First-principles data

orthorhombic Li2Mg (Cmcm) by SevenNet-0 (machine-learned potential) -> unit cell volume (Z = 4) 244.2 Å³
Ti5Ir (Cmmm) by r2SCAN meta-GGA -> unit cell volume 194.6 Å³, number of formula units Z 2
monoclinic Al3GaC2O2 (Pm) by PBE+D3(BJ) -> unit cell volume 93.38 Å³, number of formula units Z 1, volume per atom 11.67 Å³
rhombohedral bismuth scandate (R-3) by r2SCAN meta-GGA -> unit cell volume (hexagonal axes) 413.1 Å³, number of formula units Z 6, volume per atom 13.77 Å³
tetragonal SnPb2Ge3 (I-4m2) by PET-OMat-S (machine-learned potential) -> unit cell volume 387.5 Å³, number of formula units Z 2
B2 cobalt monosilicide by DFT (PBEsol) -> unit cell volume (Z = 1) 20.88 Å³
orthorhombic CsK2H2F (Immm) by r2SCAN meta-GGA -> unit cell volume 300.5 Å³, number of formula units Z 2
Sc6InN7 (Immm) by MACE-MPA-0 (machine-learned potential) -> unit cell volume (Z = 2) 327.1 Å³
ZnO (F-43m) by r2SCAN meta-GGA -> unit cell volume (8 atoms) 95.06 Å³
orthorhombic BaSrBeAs2 (Cmc21) by r2SCAN meta-GGA -> unit cell volume (20 atoms) 579.8 Å³, volume per atom 28.99 Å³
YBeSi2 (Cmcm) by r²SCAN+rVV10 -> unit cell volume (Z = 4) 260.2 Å³
Ta2IrO6 (P-3m1) by DFT-LDA -> unit cell volume 90.11 Å³, number of formula units Z 1, volume per atom 10.01 Å³
rhombohedral Li6Ir2Ga3 (R-3m) by r2SCAN meta-GGA -> unit cell volume (hexagonal axes, Z = 3) 451.4 Å³
zinc(II) selenide by DFT (PBEsol) -> unit cell volume 178.5 Å³, number of formula units Z 4
hexagonal bismuth (P63/mmc) by DFT (PBEsol) -> unit cell volume (4 atoms) 172.8 Å³
sodalite-type Ca4Al6WO16 (I-43m) by revTPSS -> unit cell volume (54 atoms) 834.3 Å³, volume per atom 15.45 Å³
rhombohedral PdAu (R-3m) by PET-OMat-S (machine-learned potential) -> unit cell volume (hexagonal axes, Z = 3) 99.46 Å³
tetragonal TiPtCu (P4/nmm) by HSE12s -> unit cell volume (Z = 2) 87.56 Å³
tetragonal LuScAl2O6 (I-42m) by r2SCAN meta-GGA -> unit cell volume 191.3 Å³, number of formula units Z 2
Ni3Au3Pd2 (C222) by PET-OMat-S (machine-learned potential) -> unit cell volume 235.2 Å³, number of formula units Z 2
Ra4Mg4Sb3PH4 (P3m1) by SOGGA -> unit cell volume (16 atoms) 393.9 Å³
tetragonal HfFeCo2B (P4/mmm) by r2SCAN meta-GGA -> unit cell volume 56.75 Å³, number of atoms in the cell 5
rhombohedral lithium bismuthate (R-3c) by MACE-MPA-0+D3(BJ) (machine-learned potential) -> unit cell volume (hexagonal axes) 365.1 Å³, number of formula units Z 6
rhombohedral cadmium indate (R3m) by r2SCAN meta-GGA -> unit cell volume (hexagonal axes, 168 atoms) 2334 Å³